Calculated properties

Crystal & Symmetry & Method & Result \\
\hline
Sc$_4$Sb$_3$Se & Pm-3m, No. 221 & DFT (r2SCAN) & unit cell volume 194.1 Å³; number of atoms in the cell 8 \\
Ti2Ga3 & P4/m & DFT (r2SCAN) & unit cell volume (Z = 2) 154.8 Å³ \\
arsenic(III) oxide & R3m, No. 160 & r²SCAN+D3(BJ) & conventional cell volume (hexagonal axes) 270.1 Å³; number of atoms in the cell 15; volume per atom 18.00 Å³ \\
TiNiH3 & Cmcm & DFT (r2SCAN) & cell volume (20 atoms) 136.0 Å³ \\